DFT results

Q: What does DFT-r2SCAN give for orthorhombic Zn2CrN3 (Cmc21)?
A: The root-mean-square displacement of Zn along one axis at 0 K is 0.042 angstrom, the root-mean-square displacement of Cr along one axis at 0 K is 0.036 angstrom and the root-mean-square displacement of N along one axis at 0 K is 0.054 angstrom.

Task: estimate the DFT-r2SCAN result for monoclinic Mo2Pd (C2/m).
Answer: modulus of rigidity 82 GPa and elastic modulus 219 GPa